Calculated properties

r2SCAN+rVV10 with HSE06 band edges run on tetradymite Bi2Te2S, Te-site vacancy (remark: further charges may be stable) finished: zero phonon line (hole capture at charge 0) = 0.42 eV, relaxation energy (hole capture at charge 0) = 0.39 eV, mean phonon energy (hole capture at charge 0) = 7 meV, lower bound on the Huang Rhys factor (hole capture at charge 0) = 58.3, classical barrier to nonradiative capture (hole capture at charge 0) = 0.00 eV
r2SCAN+rVV10 with HSE06 band edges run on C4H4CaO6 (space group C2/c), N on O's site, site 8f at 0.05 0.34 0.99 finished: zero phonon line (electron capture at charge 0) = 3.97 eV, relaxation energy (electron capture at charge 0) = 1.98 eV, mean phonon energy (electron capture at charge 0) = 105 meV, lower bound on the Huang Rhys factor (electron capture at charge 0) = 18.9, classical barrier to nonradiative capture (electron capture at charge 0) = 0.50 eV, emission peak if radiative (electron capture at charge 0) = 1.99 eV
r2SCAN with HSE06 band edges run on monoclinic Cu2SiS3 (space group Cc, #9), native Cu interstitial finished: zero phonon line (hole capture at charge -1) = 1.64 eV, relaxation energy (hole capture at charge -1) = 0.35 eV, mean phonon energy (hole capture at charge -1) = 31 meV, lower bound on the Huang Rhys factor (hole capture at charge -1) = 11.2, classical barrier to nonradiative capture (hole capture at charge -1) = 1.19 eV, emission peak if radiative (hole capture at charge -1) = 1.29 eV
r2SCAN with HSE06 band edges run on tetragonal TbPO4 (space group I4_1/amd, #141), substitutional N on the O site finished: zero phonon line (electron capture at charge 0) = 5.02 eV
r2SCAN with HSE06 band edges run on tetragonal PtFeTi2Sb2 (space group I-42d, #122), Ti-site vacancy finished: zero phonon line (hole capture at charge -3) = 0.97 eV, relaxation energy (hole capture at charge -3) = 0.22 eV, mean phonon energy (hole capture at charge -3) = 28 meV, emission peak if radiative (hole capture at charge -3) = 0.75 eV
HSE06 run on 2H-WSe2, substitutional As on the W site (remark: further charges may be stable) finished: zero phonon line (electron capture at charge 0) = 0.96 eV, relaxation energy (electron capture at charge 0) = 0.03 eV, emission peak if radiative (electron capture at charge 0) = 0.93 eV, emission width at 300 K (electron capture at charge 0) = 0.09 eV
r2SCAN with HSE06 band edges run on Aurivillius-phase Ta2Bi2SrO9 (space group Cmc2_1, #36), Sr-site vacancy (remark: further charges may be stable) finished: zero phonon line (electron capture at charge -1) = 2.83 eV, relaxation energy (electron capture at charge -1) = 1.30 eV, mean phonon energy (electron capture at charge -1) = 52 meV, lower bound on the Huang Rhys factor (electron capture at charge -1) = 24.8, classical barrier to nonradiative capture (electron capture at charge -1) = 0.45 eV, emission peak if radiative (electron capture at charge -1) = 1.53 eV
r2SCAN with HSE06 band edges run on Sr2ScGaO5 (space group Ima2), Sr vacancy (remark: further charges may be stable) finished: zero phonon line (electron capture at charge -1) = 3.45 eV, relaxation energy (electron capture at charge -1) = 1.20 eV, mean phonon energy (electron capture at charge -1) = 57 meV, lower bound on the Huang Rhys factor (electron capture at charge -1) = 20.9, classical barrier to nonradiative capture (electron capture at charge -1) = 1.06 eV, emission peak if radiative (electron capture at charge -1) = 2.25 eV